formula; space group; method; unit cell volume (hexagonal axes) [Å³]; number of formula units Z
YScO3; R-3, no. 148; DFT-r2SCAN; 393.1; 6